{"compound": "potassium gallium oxide KGaO₂", "space_group": "I4̄2d", "method": "r2SCAN+D3(BJ)", "remark": "doubtful: it includes the strain energy of another functional's geometry", "formation energy per atom [eV atom⁻¹]": -2.02}
{"compound": "Ba₂Sr₂SbBiO", "space_group": "I4mm", "system": "1 + 1 superlattice", "method": "DFT (r2SCAN)", "formation energy per atom [eV atom⁻¹]": -1.70}
{"compound": "potassium nickel cobalt oxide KNi₂CoO₆", "space_group": "Cmcm", "method": "r2SCAN+U", "formation energy per atom [eV atom⁻¹]": -1.16}
{"compound": "C27H18Br2", "space_group": "C2", "method": "r2SCAN+rVV10", "formation energy per atom [eV atom⁻¹]": 0.07}
{"compound": "intermetallic YCu₄In", "space_group": "F4̄3m", "method": "DFT (r2SCAN)", "formation energy per atom [eV atom⁻¹]": -0.30}
{"compound": "Al₆B₅O₁₅F₃", "space_group": "P6₃/m", "method": "DFT (r2SCAN)", "formation energy per atom [eV atom⁻¹]": -3.12}
{"compound": "strontium rhodium antimonide SrRh₃Sb₂", "space_group": "C2/m", "method": "DFT-PBEsol", "formation energy per atom [eV atom⁻¹]": -0.60}
{"compound": "lead cadmium sulfide PbCd₂S₃", "space_group": "C2/c", "method": "r2SCAN-L", "remark": "doubtful: it includes the strain energy of another functional's geometry", "formation energy per atom [eV atom⁻¹]": -0.70}